{"compound": "ScNiPtZn", "space_group": "I-4m2, #119", "method": "r2SCAN meta-GGA", "absorption cross section per particle volume (C_abs/V) for a small sphere immersed in water, 400 to 700 nm [μm²/μm³]": 17, "absorption cross section per particle volume (C_abs/V) for a small sphere immersed in water, 700 to 1350 nm [μm²/μm³]": 4.5}
{"compound": "Zr2RhSi", "space_group": "Amm2, #38", "method": "r2SCAN meta-GGA", "absorption cross section per particle volume (C_abs/V) for a small sphere immersed in water, 400 to 700 nm [μm²/μm³]": 14, "absorption cross section per particle volume (C_abs/V) for a small sphere immersed in water, 700 to 1350 nm [μm²/μm³]": 4.0}
{"compound": "La8PdSn2", "space_group": "C2/m, #12", "method": "r2SCAN meta-GGA", "absorption cross section per particle volume (C_abs/V) for a small sphere immersed in water, 400 to 700 nm [μm²/μm³]": 18, "absorption cross section per particle volume (C_abs/V) for a small sphere immersed in water, 700 to 1350 nm [μm²/μm³]": 5.0}
{"compound": "Ti10NiSnSb4", "space_group": "I422, #97", "method": "r2SCAN meta-GGA", "absorption cross section per particle volume (C_abs/V) for a small sphere immersed in water, 400 to 700 nm [μm²/μm³]": 15, "absorption cross section per particle volume (C_abs/V) for a small sphere immersed in water, 700 to 1350 nm [μm²/μm³]": 6.2}
{"compound": "Hf3Rh2CuZn3", "space_group": "P-62m, #189", "method": "r2SCAN meta-GGA", "absorption cross section per particle volume (C_abs/V) for a small sphere immersed in water, 400 to 700 nm [μm²/μm³]": 15, "absorption cross section per particle volume (C_abs/V) for a small sphere immersed in water, 700 to 1350 nm [μm²/μm³]": 5.5}
{"compound": "W2Ru3Ga", "space_group": "P4/mmm, #123", "method": "r2SCAN meta-GGA", "absorption cross section per particle volume (C_abs/V) for a small sphere immersed in water, 400 to 700 nm [μm²/μm³]": 9.1, "absorption cross section per particle volume (C_abs/V) for a small sphere immersed in water, 700 to 1350 nm [μm²/μm³]": 4.7}
{"compound": "MgPt5Ag2", "space_group": "I4/mmm, #139", "method": "r2SCAN meta-GGA", "absorption cross section per particle volume (C_abs/V) for a small sphere immersed in water, 400 to 700 nm [μm²/μm³]": 14, "absorption cross section per particle volume (C_abs/V) for a small sphere immersed in water, 700 to 1350 nm [μm²/μm³]": 3.2}
{"compound": "Sc5Pt4Al", "space_group": "P4/mmm, #123", "method": "r2SCAN meta-GGA", "absorption cross section per particle volume (C_abs/V) for a small sphere immersed in water, 400 to 700 nm [μm²/μm³]": 27, "absorption cross section per particle volume (C_abs/V) for a small sphere immersed in water, 700 to 1350 nm [μm²/μm³]": 6.6}
{"compound": "Pd2Ag4Au5", "space_group": "C2/m, #12", "method": "r2SCAN meta-GGA", "absorption cross section per particle volume (C_abs/V) for a small sphere immersed in water, 400 to 700 nm [μm²/μm³]": 26, "absorption cross section per particle volume (C_abs/V) for a small sphere immersed in water, 700 to 1350 nm [μm²/μm³]": 4.1}
{"compound": "MoPt2Cu", "space_group": "P4/mmm, #123", "method": "r2SCAN meta-GGA", "absorption cross section per particle volume (C_abs/V) for a small sphere immersed in water, 400 to 700 nm [μm²/μm³]": 9.2, "absorption cross section per particle volume (C_abs/V) for a small sphere immersed in water, 700 to 1350 nm [μm²/μm³]": 3.4}
{"compound": "La2Rh5SnB2", "space_group": "P4/mbm, #127", "method": "r2SCAN meta-GGA", "absorption cross section per particle volume (C_abs/V) for a small sphere immersed in water, 400 to 700 nm [μm²/μm³]": 11, "absorption cross section per particle volume (C_abs/V) for a small sphere immersed in water, 700 to 1350 nm [μm²/μm³]": 7.8}
{"compound": "Ca2Pd2Ga", "space_group": "Immm", "method": "r2SCAN meta-GGA", "absorption cross section per particle volume (C_abs/V) for a small sphere immersed in water, 400 to 700 nm [μm²/μm³]": 31, "absorption cross section per particle volume (C_abs/V) for a small sphere immersed in water, 700 to 1350 nm [μm²/μm³]": 6.6}
{"compound": "BaYMg2Au4", "space_group": "R-3m, #166", "method": "r2SCAN meta-GGA", "absorption cross section per particle volume (C_abs/V) for a small sphere immersed in water, 400 to 700 nm [μm²/μm³]": 33, "absorption cross section per particle volume (C_abs/V) for a small sphere immersed in water, 700 to 1350 nm [μm²/μm³]": 5.6}
{"compound": "Sc2ZrZn", "space_group": "Imm2, #44", "method": "r2SCAN meta-GGA", "absorption cross section per particle volume (C_abs/V) for a small sphere immersed in water, 400 to 700 nm [μm²/μm³]": 16, "absorption cross section per particle volume (C_abs/V) for a small sphere immersed in water, 700 to 1350 nm [μm²/μm³]": 5.7}
{"compound": "MgHfZn6", "space_group": "Amm2, #38", "method": "r2SCAN meta-GGA", "absorption cross section per particle volume (C_abs/V) for a small sphere immersed in water, 400 to 700 nm [μm²/μm³]": 12, "absorption cross section per particle volume (C_abs/V) for a small sphere immersed in water, 700 to 1350 nm [μm²/μm³]": 4.6}
{"compound": "ZrTa3C4", "space_group": "Pm-3m", "method": "r2SCAN meta-GGA", "absorption cross section per particle volume (C_abs/V) for a small sphere immersed in water, 400 to 700 nm [μm²/μm³]": 25, "absorption cross section per particle volume (C_abs/V) for a small sphere immersed in water, 700 to 1350 nm [μm²/μm³]": 5.7}
{"compound": "Mg3Sn5", "space_group": "P4/mmm, #123", "method": "r2SCAN meta-GGA", "absorption cross section per particle volume (C_abs/V) for a small sphere immersed in water, 400 to 700 nm [μm²/μm³]": 6.8, "absorption cross section per particle volume (C_abs/V) for a small sphere immersed in water, 700 to 1350 nm [μm²/μm³]": 1.4}
{"compound": "dhcp Cu", "method": "r2SCAN meta-GGA", "absorption cross section per particle volume (C_abs/V) for a small sphere immersed in water, 400 to 700 nm [μm²/μm³]": 23, "absorption cross section per particle volume (C_abs/V) for a small sphere immersed in water, 700 to 1350 nm [μm²/μm³]": 2.9}
{"compound": "AuIn3Sn2S8", "space_group": "R3m", "method": "r2SCAN meta-GGA", "absorption cross section per particle volume (C_abs/V) for a small sphere immersed in water, 400 to 700 nm [μm²/μm³]": 7.1, "absorption cross section per particle volume (C_abs/V) for a small sphere immersed in water, 700 to 1350 nm [μm²/μm³]": 3.7}
{"compound": "MgAg3Ga3", "space_group": "R-3, #148", "method": "r2SCAN meta-GGA", "absorption cross section per particle volume (C_abs/V) for a small sphere immersed in water, 400 to 700 nm [μm²/μm³]": 10, "absorption cross section per particle volume (C_abs/V) for a small sphere immersed in water, 700 to 1350 nm [μm²/μm³]": 6.0}
{"compound": "ScRhZn2", "space_group": "I4/mmm", "method": "r2SCAN meta-GGA", "absorption cross section per particle volume (C_abs/V) for a small sphere immersed in water, 400 to 700 nm [μm²/μm³]": 8.6, "absorption cross section per particle volume (C_abs/V) for a small sphere immersed in water, 700 to 1350 nm [μm²/μm³]": 7.4}
{"compound": "Pt3Ge", "space_group": "C2/m", "method": "r2SCAN meta-GGA", "absorption cross section per particle volume (C_abs/V) for a small sphere immersed in water, 400 to 700 nm [μm²/μm³]": 10, "absorption cross section per particle volume (C_abs/V) for a small sphere immersed in water, 700 to 1350 nm [μm²/μm³]": 3.0}
{"compound": "Zr3NiGe3", "space_group": "C2/m, #12", "method": "r2SCAN meta-GGA", "absorption cross section per particle volume (C_abs/V) for a small sphere immersed in water, 400 to 700 nm [μm²/μm³]": 13, "absorption cross section per particle volume (C_abs/V) for a small sphere immersed in water, 700 to 1350 nm [μm²/μm³]": 5.1}
{"compound": "YSc2MgAu4", "space_group": "R-3m", "method": "r2SCAN meta-GGA", "absorption cross section per particle volume (C_abs/V) for a small sphere immersed in water, 400 to 700 nm [μm²/μm³]": 27, "absorption cross section per particle volume (C_abs/V) for a small sphere immersed in water, 700 to 1350 nm [μm²/μm³]": 5.2}
{"compound": "Sr2Au4ZnGe3", "space_group": "P-4m2, #115", "method": "r2SCAN meta-GGA", "absorption cross section per particle volume (C_abs/V) for a small sphere immersed in water, 400 to 700 nm [μm²/μm³]": 22, "absorption cross section per particle volume (C_abs/V) for a small sphere immersed in water, 700 to 1350 nm [μm²/μm³]": 6.6}
{"compound": "Ta5Mo3", "space_group": "P2/m, #10", "method": "r2SCAN meta-GGA", "absorption cross section per particle volume (C_abs/V) for a small sphere immersed in water, 400 to 700 nm [μm²/μm³]": 12, "absorption cross section per particle volume (C_abs/V) for a small sphere immersed in water, 700 to 1350 nm [μm²/μm³]": 4.5}
{"compound": "ordered RuGe0.5Si0.5", "space_group": "P4/mmm, #123", "method": "r2SCAN meta-GGA", "absorption cross section per particle volume (C_abs/V) for a small sphere immersed in water, 400 to 700 nm [μm²/μm³]": 11, "absorption cross section per particle volume (C_abs/V) for a small sphere immersed in water, 700 to 1350 nm [μm²/μm³]": 9.3}
{"compound": "LaY2MgAu4", "space_group": "R-3m", "method": "r2SCAN meta-GGA", "absorption cross section per particle volume (C_abs/V) for a small sphere immersed in water, 400 to 700 nm [μm²/μm³]": 27, "absorption cross section per particle volume (C_abs/V) for a small sphere immersed in water, 700 to 1350 nm [μm²/μm³]": 4.1}
{"compound": "Hf9InAl2", "space_group": "P4/mmm, #123", "method": "r2SCAN meta-GGA", "absorption cross section per particle volume (C_abs/V) for a small sphere immersed in water, 400 to 700 nm [μm²/μm³]": 14, "absorption cross section per particle volume (C_abs/V) for a small sphere immersed in water, 700 to 1350 nm [μm²/μm³]": 4.2}
{"compound": "La3Cu4Ag2", "space_group": "C2/m, #12", "method": "r2SCAN meta-GGA", "absorption cross section per particle volume (C_abs/V) for a small sphere immersed in water, 400 to 700 nm [μm²/μm³]": 29, "absorption cross section per particle volume (C_abs/V) for a small sphere immersed in water, 700 to 1350 nm [μm²/μm³]": 3.2}
{"compound": "La2ZrIrP2O2", "space_group": "P-4m2", "method": "r2SCAN meta-GGA", "absorption cross section per particle volume (C_abs/V) for a small sphere immersed in water, 400 to 700 nm [μm²/μm³]": 8.3, "absorption cross section per particle volume (C_abs/V) for a small sphere immersed in water, 700 to 1350 nm [μm²/μm³]": 7.9}
{"compound": "Pd12PtBi3", "space_group": "P4/mmm, #123", "method": "r2SCAN meta-GGA", "absorption cross section per particle volume (C_abs/V) for a small sphere immersed in water, 400 to 700 nm [μm²/μm³]": 13, "absorption cross section per particle volume (C_abs/V) for a small sphere immersed in water, 700 to 1350 nm [μm²/μm³]": 3.6}